Simulation summary

[r²SCAN+rVV10] non-crystalline germanium-selenium-sulfur (8 at.% Ge, 61 at.% Se and 31 at.% S) (remark: a learned potential made the glass): vibrational entropy at 300 K = 4.79 k_B per atom, zero-point energy = 31.1 meV/atom
[r²SCAN+rVV10] non-crystalline Si28.8Zr3.6B3.2O54.1N10.3 (remark: a learned potential made the glass): vibrational entropy at 300 K = 1.66 k_B per atom, zero-point energy = 104 meV/atom
[r²SCAN+rVV10] non-crystalline IGO (Ga:In = 66:34) (remark: a learned potential made the glass): vibrational entropy at 300 K = 2.43 k_B per atom, zero-point energy = 67.6 meV/atom
[r²SCAN+rVV10] non-crystalline Hf26.1Al8.7O65.2 (remark: a learned potential made the glass): vibrational entropy at 300 K = 2.26 k_B per atom, zero-point energy = 72.6 meV/atom
[r²SCAN+rVV10] non-crystalline germanium-tellurium-selenium (23 at.% Ge, 44 at.% Te and 33 at.% Se) (remark: a learned potential made the glass): vibrational entropy at 300 K = 5.40 k_B per atom, zero-point energy = 23.2 meV/atom
[r2SCAN] amorphous Fe69P24Mo7 (remark: a learned potential made the glass): vibrational entropy at 300 K = 3.38 k_B per atom, zero-point energy = 40.5 meV/atom
[r²SCAN+rVV10] non-crystalline germanium-arsenic-selenium (34 at.% Ge, 15 at.% As and 51 at.% Se) (remark: a learned potential made the glass): vibrational entropy at 300 K = 4.73 k_B per atom, zero-point energy = 28.0 meV/atom
[r²SCAN+rVV10] non-crystalline C:H (50 at.% H, 2.273 g/cc) (remark: a learned potential made the glass; the glass is under strong stress): vibrational entropy at 300 K = 0.401 k_B per atom, zero-point energy = 257 meV/atom